With r2SCAN meta-GGA, we obtain for BiCoZr3 (P21/m, no. 11) a unit cell volume of 212.5 Å³, a number of atoms in the cell of 10 and a volume per atom of 21.25 Å³.
With DFT (PBE), we obtain for wurtzite CdSe (P63mc) a unit cell volume (Z = 2) of 119.0 Å³ and a volume per atom of 29.76 Å³.
With Stillinger-Weber (force field), we obtain for Cd3Hg2SSe4 (Imm2, no. 44) a unit cell volume (20 atoms) of 545.4 Å³.
Calculations on AlCr2C (R3m, no. 160) with r2SCAN meta-GGA yield a unit cell volume (hexagonal axes, Z = 3) of 131.0 Å³.
Calculations on Au5BiS4 (P-1, no. 2) with r2SCAN meta-GGA yield a unit cell volume of 235.8 Å³, a number of formula units Z of 1 and a volume per atom of 23.58 Å³.
Calculations on IrO3 (R-3c) with r2SCAN meta-GGA yield a unit cell volume (hexagonal axes) of 255.4 Å³, a number of formula units Z of 6 and a volume per atom of 10.64 Å³.
Calculations on V2ScAgO6 (P4/mmm, no. 123) with PET-OMat-S (machine-learned potential) yield a unit cell volume (10 atoms) of 111.5 Å³ and a volume per atom of 11.15 Å³.
With r2SCAN meta-GGA, we obtain for Pt2Co (I41/amd, no. 141) a unit cell volume (24 atoms) of 340.3 Å³.
Calculations on Mn2Sr2O4Te (Pnma, no. 62) with r2SCAN meta-GGA yield a unit cell volume of 636.8 Å³ and a number of formula units Z of 4.
With r2SCAN meta-GGA, we obtain for Tl3AsSe2S (Cm, no. 8) a unit cell volume of 411.4 Å³ and a number of formula units Z of 2.
Calculations on YMnFeGe2 (I-4m2) with PET-OMat-S (machine-learned potential) yield a unit cell volume of 165.9 Å³ and a number of atoms in the cell of 10.
With HSE06 hybrid DFT, we obtain for SnPb4SSe4 (C2/m, no. 12) a unit cell volume (Z = 2) of 567.6 Å³.
With r2SCAN meta-GGA, we obtain for ReAgO4 (Imma, no. 74) a unit cell volume of 1457 Å³, a number of atoms in the cell of 72 and a volume per atom of 20.23 Å³.
With r2SCAN meta-GGA, we obtain for Ba3MgO4 (P4/nmm) a unit cell volume (Z = 10) of 1486 Å³.
Calculations on KRbS (F-43m, no. 216) with PET-OMat-S (machine-learned potential) yield a unit cell volume (12 atoms) of 450.4 Å³ and a volume per atom of 37.53 Å³.
With HSE06 hybrid DFT, we obtain for Cu2Co (P-62m, no. 189) a unit cell volume of 111.6 Å³ and a number of atoms in the cell of 9.
With r²SCAN+SOC, we obtain for LiK2Rb2F5 (C2/m) a unit cell volume of 364.3 Å³ and a number of formula units Z of 2.
Calculations on Cs2CaMn2Te4 (C2/m) with PET-OMat-S (machine-learned potential) (remark: not the ground state) yield a unit cell volume (Z = 2) of 684.3 Å³.
With PET-OMat-S (machine-learned potential), we obtain for CaAg (P4/mmm) a unit cell volume of 51.51 Å³ and a number of formula units Z of 1.
Calculations on Cd2Zn2S3Te (P3m1) with DFT (PBE) yield a unit cell volume of 202.1 Å³, a number of formula units Z of 1 and a volume per atom of 25.26 Å³.
Calculations on Al5Co2Ti4 (P2/m, no. 10) with rVV10 yield a unit cell volume of 170.4 Å³, a number of atoms in the cell of 11 and a volume per atom of 15.49 Å³.
With r²SCAN+rVV10, we obtain for Mg4ZnSe5 (Cmc21) a unit cell volume of 1012 Å³, a number of formula units Z of 4 and a volume per atom of 25.31 Å³.
With r²SCAN+D4, we obtain for YSbTe2 (P4/mmm, no. 123) a unit cell volume of 123.2 Å³ and a number of formula units Z of 1.
With SevenNet-0 (machine-learned potential), we obtain for In3GaN4 (Pm) a unit cell volume of 119.6 Å³, a number of formula units Z of 1 and a volume per atom of 14.94 Å³.